At the HSE06 + SOC level, monoclinic Bi1 La2 O5 in No. 14 shows a undoped conductivity over relaxation time (third, 300 K) of 0.049 ×10¹⁸ per Ω m s, a undoped conductivity over relaxation time (third, 600 K) of 0.23 ×10¹⁸ per Ω m s and a undoped conductivity over relaxation time (third, 900 K) of 0.44 ×10¹⁸ per Ω m s.
According to r²SCAN+rVV10, rhombohedral Ge3 Rh4 Sb6 Se3 in No. 148 has a net moment of 0.00 μB per atom.
According to r²SCAN, monoclinic Cu1 Sn4 Sr1 in No. 11 has a unscreened plasma energy of free electrons of 4.81 eV, a least unscreened plasma energy over polarisations of 2.98 eV, a lowest plasmon of 12.93 eV, a plasmonic quality −ε1/ε2 at 633 nm of 0.52, a sunlight absorbed by an opaque piece of 30 % and a daylight through a 10 nm film of 17 %.
According to r²SCAN, trigonal Al1 As1 Si1 in No. 156 (temperature: 300) has a lattice thermal conductivity in its best direction at 300 K by the Boltzmann equation in r2SCAN of 70.29 W/(m K), a mean lattice thermal conductivity with one isotope of each element at 300 K by the Boltzmann equation in r2SCAN of 63.95 W/(m K), a share of the heat-carrying phonons' scattering that is by four-phonon collisions at 300 K by the Boltzmann equation in r2SCAN of 8.2 %, a free path beyond which half of the heat is carried at 300 K by the Boltzmann equation in r2SCAN of 374.3 nm, a lattice thermal conductivity along a at 300 K by the Boltzmann equation in r2SCAN of 70.29 W/(m K) and a lattice thermal conductivity along b at 300 K by the Boltzmann equation in r2SCAN of 70.29 W/(m K).
At the r²SCAN+rVV10 shifted to the HSE06 gap level, triclinic C$_{32}$H$_{30}$Fe$_{2}$N$_{4}$O$_{2}$ in No. 2 shows a refractive index at long wavelengths of 1.82, an electronic permittivity of 3.30, a refractive index at 589 nm of 1.86, a birefringence at long wavelengths of 0.141, a birefringence at 589 nm of 0.169 and a Abbe number of 27.
At the r²SCAN level, tetragonal ordered Hf$_{0.5}$Ti$_{0.5}$Rh in No. 123 shows a colour CIELAB (L*) of 78, a colour CIELAB (a*) of 0.00, a colour CIELAB (b*) of 7 and a colour CIELAB (C*) of 7.
According to r²SCAN+U, tetragonal Cr2 O6 U1 in No. 136 has an energy of formation of -2.82 eV per atom.
According to r²SCAN+rVV10, rock-salt HoTe in Fm-3m has a states at the Fermi level per eV per atom of its element (Ho 5d) of 0.86, a states at the Fermi level per eV per atom of its element (Te 5s) of 0.011 and a states at the Fermi level per eV per atom of its element (Te 5p) of 0.080.
At the r²SCAN level, Sr2Ca2Au3 in R-3m shows a resistivity times mean free path along worst axis of 21.0 ×10⁻¹⁶ Ω m².
According to r²SCAN, LiSnF5 in C2/c has a distance to the next valence band of 0.00 eV.
At the PET-OMat-S (machine-learned potential) level, Cr3Si in Pm-3n (-3.6% biaxial strain in the (110) plane) shows a lowest optical phonon at the zone centre (negative if imaginary) of 214.7 cm⁻¹.
According to r²SCAN, orthorhombic La12 Mg1 Si5 in No. 71 has an energy of formation of -0.47 eV per atom.
According to the Bethe-Salpeter equation for an X-ray absorption spectrum (on r²SCAN's bands), monoclinic B2 F7 N1 O2 in No. 5 has a cross-section at the first peak of the O K edge by the Bethe-Salpeter equation of 7.88 Mb.
According to r²SCAN, orthorhombic Au3 Ca1 La2 in No. 65 has a permittivity at 633 nm (ε1) of -7.2 and a permittivity at 633 nm (ε2) of 13.
According to HSE, tetragonal Al2 Mg6 Sr1 in No. 123 (+0.75% biaxial strain in the (001) plane) has a density of states within about 0.2 eV of the Fermi level of 0.304 states/eV per atom.
According to r²SCAN, the (110) facet of orthorhombic Al1 Ga2 Ti3 in No. 65 (outermost layer a half-occupied layer of Al, subsurface Ti) has a work function of 4.04 eV.
At the PBEsol+DMFT level, tetragonal Co4 Hf5 Mo1 in No. 123 (+4.5% shear strain between [100] and [001]) shows a largest lasting moment of a d shell in the paramagnet of 0.524 μB, a largest instantaneous moment of a d shell of 1.744 μB and a mass enhancement of the quasiparticles of 1.639.
At the r²SCAN level, TmPt2B in P6222 shows a bulk modulus of 180 GPa.
According to HISS, orthorhombic Cu1 Sc1 Se4 Zr1 in No. 74 has a theoretical widest gap near the Fermi level of 0.948 eV and a theoretical gap between filled and empty levels of 0.948 eV.
According to r²SCAN, Pd alloyed with Re (T = 450 K) has a free energy of segregation to grain boundaries of -0.464 eV, a segregation energy at the deepest site of -0.755 eV and a volume added per dissolved atom of -1.710 Å³.
According to r²SCAN, a neutral Au vacancy in AuZn3 in Pm-3n (site 2a at 0 0 0, Au-rich) has a defect formation energy of 1.15 eV.
At the r²SCAN level, tetragonal Ge2 Nb2 Sc1 in No. 127 shows a mean interband ε2 from 800 to 2500 nm of 25.
At the r²SCAN level, tetragonal Ag12 In3 Mg1 in No. 123 shows a colour CIELAB (L*) of 92, a colour CIELAB (a*) of 2, a colour CIELAB (b*) of 12 and a colour CIELAB (C*) of 12.
At the HSE level, trigonal Cd2 Pb3 Sn1 Te6 in No. 164 (P-3m1 order with 17% unlike pairs) shows a density of 7.520 g/cm³, a mean distance to the nearest neighbour of 3.137 Å, a lattice constant a of 4.494 Å and a lattice constant c of 43.70 Å.